Calculated properties

compound, symmetry, case, method, remark, result
Bi2Cs2O5, "Imma, #74", -, r²SCAN, -, magnetic moment per atom 0.00 Bohr magnetons per atom
Zn2Au8Si, "Immm, #71", -, r²SCAN, -, mean Bader basin volume V_Bader of Au 19.3 Å3; mean Bader basin volume V_Bader of Zn 11.5 Å3; mean Bader basin volume V_Bader of Si 10.2 Å3
NiAs-type MgTe, P63/mmc, -, r2SCAN+rVV10 shifted to the HSE06 gap, -, calculated absorption onset relative to the band gap 1.46 eV; direct absorption onset at α = 10 μm⁻¹ 3.19 eV; α_direct at λ = 589 nm 0.00 per μm; ideal PCE at 0.5 μm absorber thickness (direct transitions only) 2.3 %
Mn2Zr, "R-3m, #166", -, r²SCAN, -, DOS at the Fermi level 0.80 per eV per atom
ordered GaP0.8Sb0.2, "R3m, #160", -, r²SCAN, doubtful: the gap is so narrow that the bands may be inverted, direction-averaged hole mass m_h (harmonic mean) 0.200 m0
spinel Cu2GeO4, -, -, r²SCAN, -, copper electric field gradient (V_zz) -10.1 ×10²¹ V/m²; η_Q(Cu) 0.10; magnitude of e²qQ/h at the Cu site 53.7 MHz; highest NQR transition frequency for Cu 26.9 MHz; germanium electric field gradient (V_zz) 0.53 ×10²¹ V/m²; η_Q(Ge) 0.01
Cr23C6-type Al3Co20B6, -, "double counting: fixed, bands: r2scan, kelvin: 600", r2SCAN+DMFT at 600 K with a fixed double counting, -, "DMFT magnetic-ion character of the band-edge states (lesser of the two edge values, 0 if there is no gap or a broad band defines it) 0.00 %"
TiAgGa, P63/mmc, +1% biaxial strain in the (0001) plane, r²SCAN, doubtful, E_strain 2.646 meV per atom
TiTl2KBr6, "P-1, #2", -, HSE, -, calculated smallest direct gap 2.60 eV; calculated fundamental gap including spin–orbit effects 2.35 eV
GaAs, P42/mnm, holes, r2SCAN+SOC, "The undoped crystal's own electrons and holes change the coefficient by 10 μV/K or more up to 10¹⁸ per cm³ at 900 K, and the second set's often at heavier doping and lower temperature too. Those values hang on the gap, and on giving electrons and holes the same relaxation time. r2SCAN usually makes a gap too narrow. HSE06 gives these bands a gap of 1.24 eV", largest ratio of power factor to scattering time at 300 K 5.0 ×10¹⁰ W/(m K² s); largest ratio of power factor to scattering time at 600 K 19 ×10¹⁰ W/(m K² s); largest ratio of power factor to scattering time at 900 K 41 ×10¹⁰ W/(m K² s)
MnScO3, P63cm, -, r2SCAN+U, -, hole eff. mass (ab plane) 3.8 m0; effective mass of holes in the c direction 24 m0
Np3HgRb2S8, "R3m, #160", -, r2SCAN+rVV10, -, effective mass of conduction electrons within the a–b plane 7.4 m0
Nb4BBi2, "I4/m, #87", -, r²SCAN, -, boron electric field gradient (V_zz) 1.08 ×10²¹ V/m²; η_Q(B) 0.00; magnitude of e²qQ/h at the B site 1.06 MHz; highest NQR transition frequency for B 0.531 MHz; bismuth electric field gradient (V_zz) -3.02 ×10²¹ V/m²; η_Q(Bi) 0.16
KLaS2, R-3m, "Cl on S's site, in the growth that favours it most", r2SCAN+rVV10 with HSE06 band edges, -, ΔE_f(q = +1) with the Fermi energy at the VBM -2.17 eV; ΔE_f(q = 0) with the Fermi energy at the VBM 1.25 eV
Hf7SiO16, "P1, #1", -, r²SCAN, -, energy separation between the two highest valence bands 0.02 eV
Rb2CoMnSe4, Fddd, -, HSE, -, calculated smallest direct gap 0.38 eV
Ti3Zr4N7, "P-1, #2", "neutral Ti-site vacancy (site 2 of 2), vs. pure elements, 28 atoms/cell", HSE, doubtful: it includes the strain energy of another functional's geometry, ΔE_f 2.87 eV
In2PdCo2Sc5, "P4/mbm, #127", -, r²SCAN, -, In 5s PDOS per atom integrated over occupied states 1.2; barycentre of the filled part of the In 5s band referenced to the Fermi energy -5.88 eV; In 5p PDOS per atom integrated over occupied states 2.6; barycentre of the filled part of the In 5p band referenced to the Fermi energy -2.50 eV
struvite-type RbMgPO4·6H2O, -, -, HSE, -, calculated E_gap 6.68 eV
Ag3Ru4, R-3m, -2% biaxial strain in the (0001) plane, PET-MAD-S 1.6 (machine-learned potential), -, V/N 14.6 Å³/atom
Zr3Hf3ScN8, "R-3m, #166", -, r²SCAN, -, Sc 3d contribution to N(E_F) in states per eV per Sc atom 0.037; Hf 5d contribution to N(E_F) in states per eV per Hf atom 0.17; Zr 4d contribution to N(E_F) in states per eV per Zr atom 0.27; N 2p contribution to N(E_F) in states per eV per N atom 0.056
RuMgSc2C, "P4/mmm, #123", -, r²SCAN, -, CIE L* 77; CIELAB a* 1; CIE 1976 b* coordinate 2; CIELAB chroma 3
SrCa3Co2Ag2N2, Fmmm, -, GGA-PBEsol, -, bulk modulus B 79 GPa
BeNa2GeP2, "P3m1, #156", in the unit cell of Na2BeGeAs2, LDA, -, median optical transition energy E_med 3.312 eV